r²SCAN+rVV10 predicts that C4H2O4Pb (P21/c) has a H–C nearest-neighbor distance of 1.08 Å, a C–O nearest-neighbor distance of 1.26 Å and a Pb–O nearest-neighbor distance of 2.45 Å.

r²SCAN+rVV10 gives Bi2S6ScTl3 (C2/m) a Sc–S nearest-neighbor distance of 2.62 Å, a Bi–S nearest-neighbor distance of 2.81 Å and a Tl–S nearest-neighbor distance of 3.14 Å.

r²SCAN+rVV10 predicts that C3H9N3O2 (P2_12_12_1) has a H–N nearest-neighbor distance of 1.01 Å, a C–H nearest-neighbor distance of 1.09 Å, a C–O nearest-neighbor distance of 1.25 Å and a C–N nearest-neighbor distance of 1.33 Å.

r²SCAN predicts that LaWN3 (P4/mbm) has a W–N nearest-neighbor distance of 2.01 Å and a La–N nearest-neighbor distance of 2.64 Å.

r²SCAN gives Rh5GaAl4 (P4/mmm) a Rh–Al nearest-neighbor distance of 2.58 Å and a Rh–Ga nearest-neighbor distance of 2.59 Å.

r²SCAN gives Li3BaTcN3 (R-3) a Tc–N nearest-neighbor distance of 1.87 Å, a Li–N nearest-neighbor distance of 2.09 Å and a Ba–N nearest-neighbor distance of 2.79 Å.

r²SCAN predicts that ordered LaSn2.5Ge0.5 (I4mm) has a Sn–Ge nearest-neighbor distance of 3.03 Å, a closest Sn–Sn contact distance of 3.21 Å and a La–Sn nearest-neighbor distance of 3.33 Å.

r²SCAN gives BF3Mg3O3 (P6_3/m) a B–O nearest-neighbor distance of 1.38 Å and a Mg–F nearest-neighbor distance of 1.95 Å.

r²SCAN predicts that B3Ba5ClO9 (C222_1) has a B–O nearest-neighbor distance of 1.38 Å, a Ba–O nearest-neighbor distance of 2.58 Å and a Ba–Cl nearest-neighbor distance of 3.07 Å.

r²SCAN gives O6PmRhTe (P-31c) a Te–O nearest-neighbor distance of 1.94 Å, a Rh–O nearest-neighbor distance of 2.04 Å and a Pm–O nearest-neighbor distance of 2.37 Å.

r²SCAN predicts that CaCoGe2 (Cmcm) has a Co–Ge nearest-neighbor distance of 2.27 Å and a Ca–Ge nearest-neighbor distance of 3.11 Å.

r²SCAN predicts that AuPtScY (P4mm) has a Sc–Pt nearest-neighbor distance of 2.84 Å, a Sc–Au nearest-neighbor distance of 2.92 Å and an Y–Pt nearest-neighbor distance of 3.04 Å.